Simulation summary

glassy SiNH (atomic ratio Si:N:H = 72:6:22, ρ = 1.981 g/cm³)
functional: r2SCAN+rVV10
remark: a learned potential made the glass; this method failed its lab check; its conductivities tend to be low
Allen-Feldman thermal conductivity at 600 K: 0.569 W m⁻¹ K⁻¹

amorphous H49C40B11 at 1.324 g/cm³
functional: r2SCAN+rVV10
remark: a learned potential made the glass; this method failed its lab check; its conductivities tend to be low
Allen-Feldman thermal conductivity at 600 K: 0.732 W m⁻¹ K⁻¹

glassy In0.42Sn0.4W0.18O1.97
functional: r2SCAN+rVV10
remark: a learned potential made the glass; this method failed its lab check; its conductivities tend to be low
Allen-Feldman thermal conductivity at 100 K: 0.385 W m⁻¹ K⁻¹
Allen-Feldman thermal conductivity at 150 K: 0.503 W m⁻¹ K⁻¹
Allen-Feldman thermal conductivity at 200 K: 0.584 W m⁻¹ K⁻¹
Allen-Feldman thermal conductivity at 250 K: 0.641 W m⁻¹ K⁻¹
Allen-Feldman thermal conductivity at 400 K: 0.733 W m⁻¹ K⁻¹
Allen-Feldman thermal conductivity at 500 K: 0.761 W m⁻¹ K⁻¹

an amorphous solid of 33.9% Na2O, 66.1% SiO2 by moles
functional: r2SCAN+rVV10
remark: a learned potential made the glass; this method failed its lab check; its conductivities tend to be low
Allen-Feldman thermal conductivity at 100 K: 0.427 W m⁻¹ K⁻¹
Allen-Feldman thermal conductivity at 150 K: 0.553 W m⁻¹ K⁻¹
Allen-Feldman thermal conductivity at 200 K: 0.632 W m⁻¹ K⁻¹
Allen-Feldman thermal conductivity at 250 K: 0.686 W m⁻¹ K⁻¹
Allen-Feldman thermal conductivity at 400 K: 0.778 W m⁻¹ K⁻¹
Allen-Feldman thermal conductivity at 500 K: 0.811 W m⁻¹ K⁻¹

glassy SiTiTeOx (Si:Ti:Te = 34:7:59)
functional: r2SCAN+rVV10
remark: a learned potential made the glass; this method failed its lab check; its conductivities tend to be low
Allen-Feldman thermal conductivity at 100 K: 0.324 W m⁻¹ K⁻¹
Allen-Feldman thermal conductivity at 150 K: 0.419 W m⁻¹ K⁻¹
Allen-Feldman thermal conductivity at 200 K: 0.484 W m⁻¹ K⁻¹
Allen-Feldman thermal conductivity at 250 K: 0.530 W m⁻¹ K⁻¹
Allen-Feldman thermal conductivity at 400 K: 0.610 W m⁻¹ K⁻¹
Allen-Feldman thermal conductivity at 500 K: 0.638 W m⁻¹ K⁻¹

glassy Te0.78Sn0.15Se0.07
functional: r2SCAN+rVV10
remark: a learned potential made the glass; this method failed its lab check; its conductivities tend to be low
Allen-Feldman thermal conductivity at 100 K: 0.136 W m⁻¹ K⁻¹
Allen-Feldman thermal conductivity at 150 K: 0.141 W m⁻¹ K⁻¹
Allen-Feldman thermal conductivity at 200 K: 0.142 W m⁻¹ K⁻¹
Allen-Feldman thermal conductivity at 250 K: 0.143 W m⁻¹ K⁻¹
Allen-Feldman thermal conductivity at 400 K: 0.144 W m⁻¹ K⁻¹
Allen-Feldman thermal conductivity at 500 K: 0.145 W m⁻¹ K⁻¹

glassy Se0.51Ge0.33Te0.16
functional: r2SCAN+rVV10
remark: a learned potential made the glass; this method failed its lab check; its conductivities tend to be low
Allen-Feldman thermal conductivity at 100 K: 0.131 W m⁻¹ K⁻¹
Allen-Feldman thermal conductivity at 150 K: 0.139 W m⁻¹ K⁻¹
Allen-Feldman thermal conductivity at 200 K: 0.143 W m⁻¹ K⁻¹
Allen-Feldman thermal conductivity at 250 K: 0.145 W m⁻¹ K⁻¹
Allen-Feldman thermal conductivity at 400 K: 0.148 W m⁻¹ K⁻¹
Allen-Feldman thermal conductivity at 500 K: 0.148 W m⁻¹ K⁻¹

amorphous In14Ge11Te75
functional: r2SCAN+rVV10
remark: a learned potential made the glass; this method failed its lab check; its conductivities tend to be low
Allen-Feldman thermal conductivity at 600 K: 0.129 W m⁻¹ K⁻¹

amorphous Si71Al29 oxide
functional: r2SCAN+rVV10
remark: a learned potential made the glass; this method failed its lab check; its conductivities tend to be low
Allen-Feldman thermal conductivity at 600 K: 1.13 W m⁻¹ K⁻¹

glassy Te0.62Se0.22Si0.09Ge0.07
functional: r2SCAN+rVV10
remark: a learned potential made the glass; this method failed its lab check; its conductivities tend to be low
Allen-Feldman thermal conductivity at 600 K: 0.123 W m⁻¹ K⁻¹

glassy Ca0.36Al0.33Si0.31O1.48
functional: r2SCAN+rVV10
remark: a learned potential made the glass; this method failed its lab check; its conductivities tend to be low
Allen-Feldman thermal conductivity at 100 K: 0.469 W m⁻¹ K⁻¹
Allen-Feldman thermal conductivity at 150 K: 0.651 W m⁻¹ K⁻¹
Allen-Feldman thermal conductivity at 200 K: 0.771 W m⁻¹ K⁻¹
Allen-Feldman thermal conductivity at 250 K: 0.852 W m⁻¹ K⁻¹
Allen-Feldman thermal conductivity at 400 K: 0.985 W m⁻¹ K⁻¹
Allen-Feldman thermal conductivity at 500 K: 1.03 W m⁻¹ K⁻¹

glassy Ti0.88Sr0.12Ox
functional: r2SCAN+rVV10
remark: a learned potential made the glass; this method failed its lab check; its conductivities tend to be low
Allen-Feldman thermal conductivity at 600 K: 1.31 W m⁻¹ K⁻¹

glassy Al0.76Si0.12Zr0.12Ox
functional: r2SCAN+rVV10
remark: a learned potential made the glass; this method failed its lab check; its conductivities tend to be low
Allen-Feldman thermal conductivity at 600 K: 1.55 W m⁻¹ K⁻¹

glassy Te0.59Sb0.21Ge0.1Se0.1
functional: r2SCAN+rVV10
remark: a learned potential made the glass; this method failed its lab check; its conductivities tend to be low
Allen-Feldman thermal conductivity at 100 K: 0.141 W m⁻¹ K⁻¹
Allen-Feldman thermal conductivity at 150 K: 0.146 W m⁻¹ K⁻¹
Allen-Feldman thermal conductivity at 200 K: 0.148 W m⁻¹ K⁻¹
Allen-Feldman thermal conductivity at 250 K: 0.149 W m⁻¹ K⁻¹
Allen-Feldman thermal conductivity at 400 K: 0.150 W m⁻¹ K⁻¹
Allen-Feldman thermal conductivity at 500 K: 0.151 W m⁻¹ K⁻¹

glassy silicon calcium oxynitride (Si0.53Ca0.47O0.813N0.478)
functional: r2SCAN+rVV10
remark: a learned potential made the glass; this method failed its lab check; its conductivities tend to be low
Allen-Feldman thermal conductivity at 100 K: 0.476 W m⁻¹ K⁻¹
Allen-Feldman thermal conductivity at 150 K: 0.659 W m⁻¹ K⁻¹
Allen-Feldman thermal conductivity at 200 K: 0.780 W m⁻¹ K⁻¹
Allen-Feldman thermal conductivity at 250 K: 0.863 W m⁻¹ K⁻¹
Allen-Feldman thermal conductivity at 400 K: 1.00 W m⁻¹ K⁻¹
Allen-Feldman thermal conductivity at 500 K: 1.05 W m⁻¹ K⁻¹

glassy Al0.56Si0.34Y0.1O1.67
functional: r2SCAN+rVV10
remark: a learned potential made the glass; this method failed its lab check; its conductivities tend to be low
Allen-Feldman thermal conductivity at 600 K: 1.27 W m⁻¹ K⁻¹